{"compound": "monoclinic Pd2Ag5Au4", "space_group": "P2/m, monoclinic", "method": "DFT-r2SCAN", "mean Bader charge (Pd) [e]": -0.02, "mean Bader charge (Ag) [e]": 0.18, "mean Bader charge (Au) [e]": -0.22}
{"compound": "triclinic InGa7O12(01-1) surface", "space_group": "P-1, triclinic", "system": "top layer 4 Ga, then O, from the bulk band edges", "method": "DFT-HSE06", "surface electron affinity [eV]": 5.16}
{"compound": "sillimanite (Al2SiO5)", "method": "DFT-r2SCAN", "hole mass (along c) [m_e]": 2.5, "hole mass (along a) [m_e]": 4.0, "hole mass (along b) [m_e]": 4.8}
{"compound": "Cd2SeS", "space_group": "P-4m2", "method": "r²SCAN+rVV10", "electron density of states mass [m_e]": 0.12, "effective density of conduction states at 300 K [per cm³]": 1.1e+18, "distance to the next conduction band [eV]": 2.28, "hole mass [m_e]": 0.77, "hole density of states mass [m_e]": 1.7, "effective density of valence states at 300 K [per cm³]": 5.6e+19}
{"compound": "tetragonal FeCoNi2", "space_group": "P4/mmm, tetragonal", "system": "-1% biaxial strain parallel to (001)", "method": "HISS", "remark": "doubtful: it relaxed to a cell whose proportions differ from the given one's by over 8%", "calculated band gap [eV]": 0.00}
{"compound": "monoclinic GeSi3", "space_group": "Cc, monoclinic", "system": "uniaxial strain ∥ [100]: +1.5%", "method": "Tersoff (force field)", "volume [Å³ per atom]": 19.1}
{"compound": "orthorhombic plumbous oxide", "space_group": "Imm2, orthorhombic", "method": "r²SCAN+rVV10", "mean Bader charge (Pb) [e]": 1.22, "mean Bader charge (O) [e]": -1.22}
{"compound": "monoclinic InAlTe3(010) surface", "space_group": "Cc, monoclinic", "system": "6.4 Å thin film", "method": "DFT-HSE06", "surface energy [J/m²]": 0.29}
{"compound": "orthorhombic ScZrFe10", "space_group": "Pmmm, orthorhombic", "method": "DFT-r2SCAN", "field gradient Vzz (Sc) [×10²¹ V/m²]": 3.86, "field gradient's asymmetry (Sc)": 0.03, "quadrupole coupling size (Sc) [MHz]": 20.6, "highest NQR line (Sc) [MHz]": 4.40, "field gradient Vzz (Zr) [×10²¹ V/m²]": 10.1, "field gradient's asymmetry (Zr)": 0.03}
{"compound": "MgZn2F6", "space_group": "P-31m", "system": "at 4 GPa", "method": "PBEsol+D3(BJ)", "calculated smallest direct gap [eV]": 4.864}
{"compound": "monoclinic CsAg2ClF2", "space_group": "P21/m, monoclinic", "method": "r²SCAN+rVV10", "field gradient Vzz (Cs) [×10²¹ V/m²]": -3.27, "field gradient's asymmetry (Cs)": 0.88, "quadrupole coupling size (Cs) [MHz]": 0.271, "highest NQR line (Cs) [MHz]": 0.053, "field gradient Vzz (Ag) [×10²¹ V/m²]": 4.52, "field gradient's asymmetry (Ag)": 0.74}
{"compound": "orthorhombic TiMn2Pt3", "space_group": "Cmmm, orthorhombic", "method": "r²SCAN with spin–orbit coupling", "magnetic anisotropy constant [MJ/m³]": 6.91, "magnetic anisotropy energy [meV per magnetic atom]": 1.9, "spin magnetisation [T]": 0.17}
{"compound": "L12 Fe3Ga", "system": "gallium-site calcium, 1 in every 8 substituted", "method": "AM05", "density of states within about 0.4 eV of the Fermi level [states/eV per atom]": 0.739, "spin polarisation near the Fermi level [%]": -40.34, "net spin moment of the cell [μB]": 55.93, "largest spin moment on one atom [μB]": 2.359}
{"compound": "rhombohedral Ga3AlAs3N", "space_group": "R3m, rhombohedral", "method": "DFT-PBEsol", "volume [Å³ per atom]": 19.7}
{"compound": "orthorhombic BaNdGaO4", "space_group": "P212121, orthorhombic", "system": "interstitial hydrogen atom", "method": "r²SCAN with HSE06 band edges", "remark": "4f levels left out", "transition level above valence band (+1/-1) [eV]": 3.24, "transition level below conduction band (+1/-1) [eV]": 2.24}
{"compound": "MgPt2Zn5", "space_group": "Immm", "method": "DFT-r2SCAN", "remark": "elastically unstable", "elastic constant (C44) [GPa]": -14.7, "elastic constant (C55) [GPa]": 45.3, "elastic constant (C66) [GPa]": 19.7}
{"compound": "CuSc5Se8", "space_group": "F-43m", "method": "DFT-r2SCAN", "remark": "without LO-TO splitting", "highest zone-center phonon frequency [cm⁻¹]": 302}
{"compound": "monoclinic La3Y7", "space_group": "C2/m, monoclinic", "method": "DFT-r2SCAN", "resistivity times mean free path along worst axis [×10⁻¹⁶ Ω m²]": 55.0}
{"compound": "trigonal KMgPuCl6", "space_group": "P-31c, trigonal", "method": "r²SCAN+rVV10", "magnetisation [T]": 0.22}
{"compound": "brookite titanium(IV) oxide", "space_group": "Pbca, orthorhombic", "system": "shear strain of +2.25% between the [010] and [001] directions", "method": "B3LYP", "calculated band gap [eV]": 4.16, "experimental value": "unstrained TiO2 (brookite, Pbca): band gap = 3.0 eV"}
{"compound": "tetragonal Sr2IrAgC", "space_group": "P4/mmm, tetragonal", "method": "DFT (LDA)", "volume [Å³ per atom]": 21.5}
{"compound": "monoclinic TaSbO5(010) surface", "space_group": "Cc, monoclinic", "method": "DFT-r2SCAN", "surface ionization energy [eV]": 7.45}
{"compound": "monoclinic Ti5V3C2N2", "space_group": "Cm, monoclinic", "method": "r²SCAN+D3(BJ)", "density of states within about 0.4 eV of the Fermi level [states/eV per atom]": 0.533}
{"compound": "trigonal CaBeAsH", "space_group": "P3m1, trigonal", "method": "DFT-HSE06", "bulk modulus [GPa]": 67}